DFT results

Formula	Space group	Case	Method	Remark	Result
tetragonal MgCdS2	P-4m2	-	PBEsol	-	atomic volume 23.6 Å^3/atom
cubic Dy4CoCd	F-43m	-	r²SCAN	-	reflectance dip wavelength 620 nm; reflectivity at the bottom of the spectral dip 51 %
orthorhombic PaU2O8	Pmma	-	r²SCAN	-	electron effective mass mn* (density of states) 27 m₀; Nc at 300 K 3.6e+21 cm^-3; splitting between the lowest CB and the next like-spin CB 0.00 eV; density-of-states mass md* for holes 26 m₀; valence band effective density of states Nv at 300 K 3.3e+21 cm^-3; energy separation to the next valence band of the same spin 0.00 eV
tetragonal MgTiPd2Bi2	I-42d	-	r²SCAN	-	linear pressure coefficient of Eg 51.0 meV/GPa; theoretical volumetric deformation potential of the energy gap -4.86 eV; theoretical direct-gap volume deformation potential aV -4.86 eV; inverse volume compressibility 95.4 GPa
orthorhombic ZrRuSi	Pnma	-	HLE17	-	DOS near EF (about ±0.4 eV) 0.569 states/eV per atom
cubic indium monotelluride	Fm-3m	-	PBEsol	doubtful	DOS near EF (about ±0.4 eV) 0.495 states/eV per atom
orthorhombic Mg5PdAu2	Pbam	-	r²SCAN	metallic, and in good metals electrons carry most of the heat	bulk-to-shear modulus ratio 2.94; longitudinal wave velocity 3.88 km/s; speed of sound (transverse waves) 1.88 km/s; Debye velocity 2.11 km/s; θD 240 K; minimal lattice thermal conductivity (k_min) 0.62 W m-1 K-1
orthorhombic YAlTiO5	Pbam	positive charge carriers (holes)	r2SCAN+SOC	The holes are so heavy that they may hop rather than move in bands, which the calculation assumes	S (300 K, doping 1e+18 cm⁻³) 756 uV/K; S (300 K, doping 1e+19 cm⁻³) 558 uV/K; S (300 K, doping 1e+20 cm⁻³) 361 uV/K; S (300 K, doping 1e+21 cm⁻³) 171 uV/K
orthorhombic Co4GeB	Pnma	-	r²SCAN	-	3d-projected electron count per Co site in the occupied bands 7.8; barycentre of the filled part of the Co 3d band referenced to the Fermi energy -2.51 eV; 4s-projected electron count per Ge site in the occupied bands 1.4; barycentre of the filled part of the Ge 4s band referenced to the Fermi energy -9.98 eV; 4p-projected electron count per Ge site in the occupied bands 3.1; barycentre of the filled part of the Ge 4p band referenced to the Fermi energy -4.74 eV
tetragonal La2YSi2	P4/mbm	-	r²SCAN	-	5d-projected electron count per La site in the occupied bands 2.2; barycentre of the filled part of the La 5d band referenced to the Fermi energy -1.77 eV; 4f-projected electron count per La site in the occupied bands 0.1; barycentre of the filled part of the La 4f band referenced to the Fermi energy -1.38 eV; 4d-projected electron count per Y site in the occupied bands 1.8; barycentre of the filled part of the Y 4d band referenced to the Fermi energy -1.58 eV
cubic PbLa3I3	I4132	(100) slab	r²SCAN	-	vacuum work function 2.99 eV
cubic PtRh5Te8	F-43m	-	r²SCAN	-	partial DOS of Pt 5d states at EF per eV and Pt atom 0.37; partial DOS of Rh 4d states at EF per eV and Rh atom 0.58; partial DOS of Te 5s states at EF per eV and Te atom 0.025; partial DOS of Te 5p states at EF per eV and Te atom 0.39
tetragonal FePtNi	I4mm	-	PBEsol+DMFT	-	highest long-lived on-site d-electron moment in the paramagnetic (PM) phase 2.573 Bohr magnetons; largest instantaneous d-shell moment m_inst 2.803 Bohr magnetons
orthorhombic Y4GeCBi	Cmcm	-	r²SCAN	-	atomic volume 25.2 Å^3/atom
BaPt2Ga	R-3m	-	r²SCAN	-	colour parameter L* 76; color coordinate a* -2; b* coordinate in CIELAB colour space 8; metric chroma C*ab 8
monoclinic La2Ag2Zn3	C2/m	-	r²SCAN	-	shear modulus of elasticity 19.7 GPa; modulus of elasticity in tension 53.4 GPa; negative ratio of transverse to axial strain 0.36; ρ 7.48 g/cm3; inverse volume compressibility 57.6 GPa; Ranganathan–Ostoja-Starzewski anisotropy index 2.2